Computed values

Calculations on Fr2NaAgS2 [C2/m, No. 12] with r2SCAN meta-GGA yield a cell volume of 430.2 Å³, a number of atoms in the cell of 12 and a volume per atom of 35.85 Å³.
With rev-vdW-DF2, we obtain for ScGe2SbTe5 [P3m1, No. 156] a cell volume of 262.4 Å³, a number of formula units Z of 1 and a volume per atom of 29.16 Å³.
Calculations on MoO3 [P63] with DFT (PBEsol) yield a volume of the unit cell of 97.08 Å³ and a number of formula units Z of 2.
Calculations on MnAs4 [P-1, No. 2] with PET-OMat-S (machine-learned potential) yield a cell volume V of 184.1 Å³, a number of atoms in the cell of 10 and a volume per atom of 18.41 Å³.
Calculations on Pb2CdSnTe4 [Cccm, No. 66] with r2SCAN meta-GGA yield a conventional cell volume (Z = 4) of 1038 Å³.
With r²SCAN+rVV10, we obtain for (NH4)2(Br2)Br2 [I4/mmm, No. 139] a volume of the unit cell of 465.9 Å³ and a number of formula units Z of 2.
Calculations on GeSbTe3 [R-3, No. 148] with r²SCAN+D3(BJ) yield a cell volume (hexagonal axes, Z = 6) of 974.5 Å³ and a volume per atom of 32.48 Å³.
With PET-OMAD-S (machine-learned potential), we obtain for SrMg2Bi2 [P-3m1, No. 164] a unit cell volume (Z = 1) of 156.6 Å³.
Calculations on MgPd4Pt4 [I4/mmm, No. 139] with r2SCAN meta-GGA yield a conventional cell volume (18 atoms) of 271.6 Å³.
Calculations on Cs4BiTaH12 [P-3m1] with PET-MAD-S 1.6+D3(BJ) (machine-learned potential) yield a unit cell volume of 330.9 Å³, a number of formula units Z of 1 and a volume per atom of 18.39 Å³.
Calculations on CuMnInSe3 [Cm, No. 8] with r2SCAN meta-GGA yield a conventional cell volume (12 atoms) of 296.4 Å³ and a volume per atom of 24.70 Å³.
With r2SCAN meta-GGA, we obtain for BeZnSeTe [P3m1, No. 156] a unit-cell volume (Z = 1) of 90.80 Å³ and a volume per atom of 22.70 Å³.
With r²SCAN+D3(BJ), we obtain for BiSbSeTe2 [P2/m, No. 10] a volume of the conventional unit cell of 319.9 Å³ and a number of formula units Z of 2.
With DFT (PBEsol), we obtain for In4SbAs3 [Pm-3m] a unit cell volume of 191.3 Å³ and a number of formula units Z of 1.
With r2SCAN meta-GGA, we obtain for RhPd2Al3 [P-3m1, No. 164] a volume of the unit cell (6 atoms) of 83.34 Å³.
Calculations on VMn2GaO6 [R3, No. 146] with MACE-MPA-0 (machine-learned potential) yield a volume of the conventional unit cell (hexagonal axes) of 324.3 Å³ and a number of atoms in the cell of 30.